DFT results

Q: What does hybrid DFT (HSE06) give for a complex of tin on the gallium site and sulfur on the oxygen site in β-gallium oxide (remark: S_O–Sn_Ga(+5) may not be converged; S_O(+4) may not be converged; the host may rearrange around S_O(+4))?
A: The pair binding energy (Fermi level at the host's own trapped hole's level, energy released on pairing) is -1.81 eV.

Task: estimate the hybrid DFT (HSE06) result for a complex of tantalum on the hafnium site and tin on the hafnium site in baddeleyite-type hafnium oxide.
Answer: pair binding energy (Fermi level at the host's own trapped hole's level, energy released on pairing) 0.05 eV, pair binding energy (Fermi energy at mid-gap, energy released on pairing) 0.10 eV and pair binding energy (neutral defects, energy released on pairing) 0.12 eV

Task: estimate the PBE0 result for a complex of aluminum on the zinc site and aluminum on the zinc site in IGZO [P2/m] (atomically ordered alloy).
Answer: pair binding energy (Al(Zn)⁺¹ + Al(Zn)⁺¹ -> (Al(Zn)–Al(Zn))⁺², energy released on pairing) -0.44 eV

Q: What does DFT (r2SCAN) give for a complex of sulfur on the carbon site and boron on the carbon site in 4H-silicon carbide?
A: The pair binding energy (B(C)⁻¹ + S(C)⁺² -> (B(C)–S(C))⁺¹, energy released on pairing) is 1.00 eV, the pair binding energy (B(C)⁻¹ + S(C)⁺¹ -> (B(C)–S(C))⁰, energy released on pairing) is 0.63 eV and the pair binding energy (B(C)⁻¹ + S(C)⁰ -> (B(C)–S(C))⁻¹, energy released on pairing) is 0.34 eV.

Q: What does PBE0 give for a complex of lithium on the aluminum site and germanium on the aluminum site in wurtzite aluminum nitride?
A: The pair binding energy (Ge(Al)⁺¹ + Li(Al)⁰ -> (Ge(Al)–Li(Al))⁺¹, energy released on pairing) is 0.28 eV, the pair binding energy (Ge(Al)⁺¹ + Li(Al)⁻¹ -> (Ge(Al)–Li(Al))⁰, energy released on pairing) is 0.73 eV and the pair binding energy (Ge(Al)⁺¹ + Li(Al)⁻² -> (Ge(Al)–Li(Al))⁻¹, energy released on pairing) is 1.19 eV.

Q: What does DFT (r2SCAN) give for a complex of lithium on the zinc site and copper on the zinc site in B4 zinc oxide (remark: Li_Zn probably holds its hole too weakly here)?
A: The pair binding energy (Cu(Zn)⁺¹ + Li(Zn)⁻¹ -> (Cu(Zn)–Li(Zn))⁰, energy released on pairing) is 0.47 eV and the pair binding energy (Cu(Zn)⁰ + Li(Zn)⁻¹ -> (Cu(Zn)–Li(Zn))⁻¹, energy released on pairing) is 0.09 eV.

Task: estimate the hybrid DFT (HSE06) result for a complex of hafnium on the zirconium site and calcium on the zirconium site in monoclinic zirconia.
Answer: pair binding energy (Ca(Zr)⁻² + Hf(Zr)⁰ -> (Ca(Zr)–Hf(Zr))⁻², energy released on pairing) 0.02 eV

Task: estimate the DFT (r2SCAN) result for a complex of silicon on the gallium site and calcium on the gallium site in hexagonal gallium nitride.
Answer: pair binding energy (Ca(Ga)⁰ + Si(Ga)⁺¹ -> (Ca(Ga)–Si(Ga))⁺¹, energy released on pairing) 0.37 eV and pair binding energy (Ca(Ga)⁻¹ + Si(Ga)⁺¹ -> (Ca(Ga)–Si(Ga))⁰, energy released on pairing) 0.65 eV